{"compound": "Ca4YO(BO3)3", "space_group": "Cm", "system": "holes", "method": "HSE06 + spin-orbit coupling", "Seebeck coefficient at 600 K (doping 1e+18 per cm³) [μV/K]": 744, "Seebeck coefficient at 600 K (doping 1e+19 per cm³) [μV/K]": 545, "Seebeck coefficient at 600 K (doping 1e+20 per cm³) [μV/K]": 348, "Seebeck coefficient at 600 K (doping 1e+21 per cm³) [μV/K]": 154}